First-principles data

crystal & space group & functional & remark & result \\
\hline
Ga$_3$Al$_2$As$_3$PSb & C2 & GFN1-xTB (tight binding) & - & unit-cell volume 944.2 Å³; number of formula units Z 4 \\
MoIr & P$\bar{6}$m2 & r²SCAN & - & unit cell volume 29.48 Å³; number of formula units Z 1 \\
Ba$_2$NiPdIn$_4$ & Amm2 & r²SCAN & - & unit cell volume 427.4 Å³; number of formula units Z 2 \\
TaRhCoZn & F$\bar{4}$3m & PET-OMat-S (machine-learned potential) & - & volume of the conventional unit cell 225.3 Å³; number of atoms in the cell 16 \\
WRb2Br6 & #225 & r²SCAN & - & cell volume V 1162 Å³; number of atoms in the cell 36 \\
MnCoC$_2$O$_6$ & R$\bar{3}$ & PET-OMat-S (machine-learned potential) & - & cell volume (hexagonal axes) 306.2 Å³; number of formula units Z 3; volume per atom 10.21 Å³ \\
Y$_3$Ag$_2$Zn$_9$ & Immm & r2SCAN+rVV10 & - & cell volume V (Z = 2) 495.6 Å³; volume per atom 17.70 Å³ \\
TlSnBrF$_2$ & P2$_1$/m & r2SCAN+rVV10 & - & cell volume (10 atoms) 239.9 Å³ \\
CdHg$_2$S$_3$ & Cc & r²SCAN & - & cell volume V (Z = 4) 619.5 Å³ \\
Hf2TaVS4Se4 & C2/m & rVV10 & - & unit-cell volume (24 atoms) 542.9 Å³ \\
B2 HfCo & - & PET-OMat-S (machine-learned potential) & not the ground state & unit cell volume 31.49 Å³; number of formula units Z 1 \\
Ni3Cu & R-3m & PBEsol & - & unit-cell volume (hexagonal axes, Z = 3) 126.9 Å³ \\